{"formula": "Bi1 O6 Sr2 Ta1", "sg": "No. 14", "xc": "r²SCAN", "unit cell volume [Å³]": 297.9, "number of formula units Z": 2, "volume per atom [Å³]": 14.90}
{"formula": "Cd1 I6 Rb2 Sr1", "sg": "No. 148", "xc": "r2SCAN+rVV10", "unit cell volume (hexagonal axes) [Å³]": 1318, "number of atoms in the cell": 30}
{"formula": "Ni6 Ta1 V2 Zn3", "sg": "No. 65", "xc": "MS-PBEl", "unit cell volume [Å³]": 288.8, "number of formula units Z": 2}
{"formula": "Cu2 O2 Sr1", "sg": "No. 141", "xc": "r²SCAN", "unit cell volume (Z = 4) [Å³]": 293.2}
{"formula": "orthorhombic LaTiO3", "sg": "Pnma", "xc": "r²SCAN", "unit cell volume (20 atoms) [Å³]": 248.8}
{"formula": "Cd1 Pb1 Te2", "sg": "No. 166", "xc": "PET-OMAD-S (machine-learned potential)", "unit cell volume (hexagonal axes) [Å³]": 359.3, "number of formula units Z": 3}
{"formula": "Pb3 Se2 Te1", "sg": "No. 164", "xc": "PET-OMat-S (machine-learned potential)", "unit cell volume (Z = 1) [Å³]": 190.6}
{"formula": "Br2 Fe1 N2 V1", "sg": "No. 187", "xc": "rev-vdW-DF2", "unit cell volume [Å³]": 99.92, "number of formula units Z": 1}
{"formula": "La3Au8Al3", "sg": "C2/m", "xc": "r²SCAN", "unit cell volume [Å³]": 593.0, "number of formula units Z": 2, "volume per atom [Å³]": 21.18}
{"formula": "TaW3Ru2", "sg": "Cmm2", "xc": "r²SCAN", "unit cell volume [Å³]": 186.1, "number of atoms in the cell": 12}
{"formula": "La4IrSeS2", "sg": "P2/m", "xc": "MACE-MPA-0 (machine-learned potential)", "unit cell volume [Å³]": 215.9, "number of atoms in the cell": 8}
{"formula": "Ca1 Cd1 Ga3", "sg": "No. 119", "xc": "GGA-PBEsol", "unit cell volume [Å³]": 204.9, "number of atoms in the cell": 10, "volume per atom [Å³]": 20.49}
{"formula": "P1 Sn1 Ti2", "sg": "No. 194", "xc": "r²SCAN", "unit cell volume [Å³]": 144.3, "number of formula units Z": 2}
{"formula": "As1 Cd3 P1", "sg": "No. 67", "xc": "GGA-PBE", "unit cell volume [Å³]": 516.3, "number of atoms in the cell": 20, "volume per atom [Å³]": 25.82}
{"formula": "As1 Ba2 Lu1 O6", "sg": "No. 225", "xc": "PET-OMat-S (machine-learned potential)", "unit cell volume (Z = 4) [Å³]": 552.5}
{"formula": "Cr1 Hf1 Mo2", "sg": "No. 10", "xc": "DFT-LDA", "unit cell volume (4 atoms) [Å³]": 60.21}
{"formula": "Cu1 O5 Sr1 Te1", "sg": "No. 15", "xc": "r2SCAN+U", "unit cell volume [Å³]": 418.6, "number of formula units Z": 4}
{"formula": "Mg5 S1 Te4", "sg": "No. 160", "xc": "r²SCAN", "remark": "doubtful: two programs disagree under PBEsol", "unit cell volume (hexagonal axes) [Å³]": 941.6, "number of formula units Z": 3}
{"formula": "Ca1 Cu1 Mg1 S3", "sg": "No. 190", "xc": "GGA-PBE", "unit cell volume [Å³]": 255.1, "number of atoms in the cell": 12}
{"formula": "Mn2Sc2S5", "sg": "C2/m", "xc": "r2SCAN+rVV10", "unit cell volume (18 atoms) [Å³]": 347.8}
{"formula": "Pb1 Si3", "sg": "No. 115", "xc": "r2SCAN+rVV10", "unit cell volume [Å³]": 96.56, "number of atoms in the cell": 4}
{"formula": "Pt3 Ru1 Si4 Sr2", "sg": "No. 115", "xc": "AM05", "unit cell volume (10 atoms) [Å³]": 176.6}
{"formula": "Ba1 F6 Hg1 Zn1", "sg": "No. 149", "xc": "r²SCAN", "unit cell volume [Å³]": 155.6, "number of atoms in the cell": 9, "volume per atom [Å³]": 17.29}
{"formula": "AlAs (aluminium arsenide)", "xc": "vdW-DF3-opt1", "unit cell volume [Å³]": 184.2, "number of atoms in the cell": 8, "volume per atom [Å³]": 23.02}
{"formula": "Cr1 Cs1 P2 Se7", "sg": "No. 5", "xc": "GGA-PBE", "unit cell volume (22 atoms) [Å³]": 699.8}
{"formula": "C1 Ge1 V2", "sg": "No. 194", "xc": "r2SCAN, at 300 K with vibrations", "unit cell volume (8 atoms) [Å³]": 94.88}
{"formula": "Rh3Al4", "sg": "Cm", "xc": "GGA-PBE", "unit cell volume (14 atoms) [Å³]": 213.1, "volume per atom [Å³]": 15.22}
{"formula": "Al1 Co1 Cr1 Ir1", "sg": "No. 216", "xc": "r²SCAN", "unit cell volume (16 atoms) [Å³]": 202.9}
{"formula": "Ca2 Li2 Mg15", "sg": "No. 166", "xc": "r²SCAN", "unit cell volume (hexagonal axes, Z = 3) [Å³]": 1422}
{"formula": "Al2 Au1 Nb1", "sg": "No. 123", "xc": "revTPSS", "unit cell volume [Å³]": 64.90, "number of formula units Z": 1}
{"formula": "Al1 H6 Sm1", "sg": "No. 166", "xc": "PET-OMat-S (machine-learned potential)", "unit cell volume (hexagonal axes, 24 atoms) [Å³]": 214.9}
{"formula": "Ir1 Pt1 Zn1 Zr1", "sg": "No. 119", "xc": "r²SCAN", "unit cell volume [Å³]": 127.1, "number of atoms in the cell": 8, "volume per atom [Å³]": 15.89}